Simulation summary

* Rh2Sb (Fm-3m, cubic): PBEsol unit cell volume 212.2 Å³, number of atoms in the cell 12
* HfZnO3 (R-3c, rhombohedral): r²SCAN+rVV10 unit cell volume (hexagonal axes, Z = 6) 351.3 Å³
* PbIn2CdCl6 (R3, rhombohedral): r²SCAN unit cell volume (hexagonal axes, Z = 3) 922.6 Å³
* CrSr4N4 (Pnma, orthorhombic): r²SCAN unit cell volume 709.9 Å³, number of atoms in the cell 36
* Mn2AlIn (P4/mmm): PET-OMat-S (machine-learned potential) unit cell volume 60.93 Å³, number of formula units Z 1
* V2Ru3Ir3 (R-3m): optB88-vdW unit cell volume (hexagonal axes) 335.2 Å³, number of formula units Z 3, volume per atom 13.97 Å³
* wurtzite GaAs (P63mc): LDA unit cell volume 89.24 Å³, number of atoms in the cell 4
* HfSi5N8 (Pm, monoclinic): GFN1-xTB (tight binding) unit cell volume 168.4 Å³, number of atoms in the cell 14
* Nb6Al2InC3 (Cm): PET-MAD-S 1.6 (machine-learned potential) unit cell volume 358.9 Å³, number of atoms in the cell 24
* TlTe2 (P-3m1, trigonal): optB86b-vdW unit cell volume 95.40 Å³, number of atoms in the cell 3
* Pd2Al3 (P63/mmc): rMS-RPBEl unit cell volume 171.1 Å³, number of atoms in the cell 10
* AlGaBi4Sb6 (Pm, monoclinic): PBE unit cell volume 395.1 Å³, number of atoms in the cell 12
* Al7Ga4Sc3 (P4/mmm, tetragonal): r²SCAN unit cell volume 244.2 Å³, number of formula units Z 1, volume per atom 17.44 Å³
* Sn7Ti3O20 (Cmmm, orthorhombic): r²SCAN unit cell volume 696.0 Å³, number of atoms in the cell 60
* FeLi2F5 (C2/c, monoclinic): r²SCAN+U unit cell volume (Z = 4) 334.4 Å³, volume per atom 10.45 Å³
* AgCa2N (Cmcm, orthorhombic): r²SCAN unit cell volume (Z = 4) 322.7 Å³
* Co (P6/mmm): PET-OMat-S (machine-learned potential) unit cell volume (3 atoms) 32.99 Å³
* SiGe9 (Cm, monoclinic): r²SCAN unit cell volume 450.4 Å³, number of formula units Z 2
* Sr5Pb3O8 (Imm2): rev-vdW-DF2 unit cell volume (32 atoms) 560.4 Å³
* Fe2Co3Ni3 (P-4m2): PBE unit cell volume (8 atoms) 88.61 Å³
* Pd5PtCo2 (P4/mmm, tetragonal): PBEsol unit cell volume 109.9 Å³, number of formula units Z 1
* TiN (titanium nitride): PBEsol unit cell volume (8 atoms) 74.72 Å³
* AlGa8 (I4/mmm, tetragonal): r²SCAN unit cell volume 321.3 Å³, number of atoms in the cell 18
* Ga2Mo4Ti (P-1, triclinic): r²SCAN unit cell volume (Z = 8) 851.2 Å³
* ZnMg3SrO5 (Cm, monoclinic): r²SCAN unit cell volume (20 atoms) 225.9 Å³
* Al2Se3 (R-3c): CHGNet 0.3.0 (machine-learned potential) unit cell volume (hexagonal axes, 30 atoms) 638.0 Å³, volume per atom 21.27 Å³
* AlGaK2Te4 (C2, monoclinic): r²SCAN+rVV10 unit cell volume 566.9 Å³, number of formula units Z 2
* Si5C3Ge2 (Imm2, orthorhombic): PET-MAD-S 1.6 (machine-learned potential) unit cell volume (20 atoms) 272.5 Å³, volume per atom 13.63 Å³
* Sc2YN3 (Immm, orthorhombic): PBE unit cell volume (Z = 2) 151.6 Å³
* SnZnO2 (P4mm, tetragonal): MACE-MPA-0+D3(BJ) (machine-learned potential) unit cell volume (Z = 1) 66.00 Å³, volume per atom 16.50 Å³
* Nb3AgO8 (Ibam, orthorhombic): r²SCAN unit cell volume (Z = 4) 540.0 Å³
* trigonal barium disilicide (P-3m1, trigonal): LDA unit cell volume (Z = 1) 72.13 Å³